## Pd3Co2AgIn2 (space group R3m)
optPBE-vdW results
remark: doubtful: it includes the strain energy of another functional's geometry
formation energy from the elements: -0.01 eV/atom

## Mn2Sc3In2Ti4N8 (space group P-3m1)
r²SCAN results
magnetization M: 0.00 Bohr magnetons per atom

## Mg6Cu2Ag (space group Immm)
r²SCAN results
Cu 3d orbital occupancy per atom: 9.9
centre of gravity of the occupied Cu 3d states with respect to the Fermi energy: -3.35 eV
Ag 4d orbital occupancy per atom: 9.9
centre of gravity of the occupied Ag 4d states with respect to the Fermi energy: -5.41 eV

## Ba2Tb2Co4O11 (space group P2)
r2SCAN+U results
remark: 4f levels left out
computed band gap: 0.00 eV

## NbMo6 (space group R-3m), +2.4% biaxial strain in the (0001) plane
DFT-LDA results
electronic density of states near the Fermi level (within about 0.2 eV): 0.558 states/eV per atom

## alpha-phosphorus(V) nitride (space group C2/c), N-site Si (Si_N), site 8f at 0.14 0.36 0.9
r2SCAN with HSE06 band edges results
no-phonon line energy for electron trapping by the defect in charge state 0: 3.34 eV
lattice reorganization energy λ (e⁻ capture, initial q = 0): 0.94 eV
mean energy of the phonons coupled to electron capture by a center of charge 0: 70 meV
lower bound on the Huang–Rhys factor S for electron capture in charge state 0: 13.5
classical barrier for nonradiative electron capture in the 0 charge state: 1.52 eV
emission maximum assuming radiative electron capture by a center of charge 0: 2.40 eV

## Cd31GeSe24S8 (space group Cm), (110) facet
r²SCAN results
γ_surf: 0.31 J/m2

## 2H-MoS2 (space group P63/mmc), N on S's site next to a vacancy of Mo
r²SCAN results
remark: the host may rearrange around N_S–v_Mo(-2); the host may rearrange around N_S–v_Mo(-3); N_S–v_Mo(-3) may not be converged; N_S–v_Mo can rearrange into a lower defect
(2-/3-) triple acceptor level above the valence band: 1.01 eV

## ordered In0.75Ga0.125Al0.125N (space group Pm), neutral N vacancy defect (Vac_N) (site 6 of 8), 32-atom cell
r²SCAN results
mean outward relaxation of the nearest neighbours around the defect: -0.071 Å
maximum atomic displacement in the host lattice: 0.097 Å

## ordered Ti0.8Zr0.2 (space group I4/m)
HSE results
frequency of the lowest Γ-point optical mode (negative values denote imaginary frequencies): 112.7 cm-1

## Bi3SeCl7 (space group P3m1)
HSE results
computed min. direct gap: 3.51 eV
computed E_gap with SO coupling: 2.42 eV
computed lowest direct energy gap with spin–orbit effects: 2.73 eV

## SnF3(111) [Fm-3m] covered by DyH2(111) [Fm-3m]
r2SCAN+rVV10 with HSE06 band edges results
remark: this method failed a lab check: a barrier's change between two metals on one substrate; 4f levels left out
n-type barrier height: 1.44 eV
p-type barrier height: 2.54 eV

## FePtRhGe (space group F-43m)
r²SCAN results
electronic density of states near the Fermi level (within about 0.2 eV): 1.029 states/eV per atom
mean Fermi speed: 2.978 10⁵ m/s
near-EF spin polarization: -33.22 %
largest local magnetic moment (spin contribution): 3.223 μB

## Fe4ZnAl (space group Cmcm)
r²SCAN results
magnitude of e²qQ/h at the Al site: 3.70 MHz
position of the highest-frequency peak in the aluminum NQR spectrum: 1.06 MHz

## Ca2NiRhGe4 (space group Amm2)
r²SCAN results
L*: 71
a* coordinate in CIELAB color space: 2
CIE b*: 0.00
colour coordinate C* (CIELAB): 2

## Hf3Mn8Al (space group Cm)
r²SCAN results
mean Hf Bader volume: 15.5 Å^3
mean Mn Bader volume: 15.4 Å^3
mean Al Bader volume: 14.9 Å^3

## ScHf5P6 (space group C2/m)
r²SCAN results
Sc 3d orbital occupancy per atom: 1.9
centre of gravity of the occupied Sc 3d states with respect to the Fermi energy: -3.51 eV
Hf 5d orbital occupancy per atom: 3.1
P 3p orbital occupancy per atom: 3.9
centre of gravity of the occupied P 3p states with respect to the Fermi energy: -4.38 eV

## HgIn2S4 (space group Fd-3m)
r²SCAN results
crystal cohesive energy: 3.07 eV/atom

## ZnInAsTe (space group R3m), free carriers (electrons)
HSE06 + spin-orbit coupling results
Seebeck coefficient (1e+18 cm⁻³ doping, 900 K): -306 μV K⁻¹
Seebeck coefficient (1e+19 cm⁻³ doping, 900 K): -140 μV K⁻¹

## wurtzite magnesium sulphide
r²SCAN results
energy above the convex hull: 23 meV per atom
cohesive energy (E_coh): 3.99 eV/atom
density ρ: 2.06 g/cm3
experimental value: MgS (Fm-3m): cohesive energy 185 kcal/mol (six-coordinate structure); MgS (NaCl type, Fm-3m): density 2.66 g/cm³

## Rb2LiEuBr6 (space group Fm-3m)
r2SCAN+rVV10 results
band center ε_4p − E_VBM of occupied Br states: -1.26 eV

## FeRh5In4 (space group P4/mmm)
r²SCAN results
remark: metallic, and in good metals electrons carry most of the heat
bulk-to-shear modulus ratio: 2.62
P-wave velocity VP: 5.00 km/s
transverse elastic wave velocity vt: 2.52 km/s
average sound velocity: 2.82 km/s
Debye temperature θD: 334 K
minimum phonon thermal conductivity: 0.88 W/(m K)

## CaLaCrTiO6 (space group Pc)
r2SCAN+U and HSE06 results
largest longitudinal piezoelectric stress constant: 0.35 C m⁻²
max. longitudinal piezo coefficient d: 2.0 pC/N
maximum shear piezoelectric coefficient d: 2.8 pC/N
hydrostatic piezoelectric strain coefficient (magnitude): 0.4 pC/N
maximum longitudinal piezoelectric voltage coefficient: 8.2 mV m/N
largest squared thickness coupling factor: 0.2 %

## LaPdAu4 (space group P-6m2)
r²SCAN results
SC gap: 0.15 meV
spread in the pairing gap Δ: 51 %
London penetration length: 54 nm
coherence length: 520 nm
phonon-enhanced Sommerfeld coefficient: 10 mJ/(K² mol of formula units)
spin-summed density of states at the Fermi energy: 0.44 per eV per atom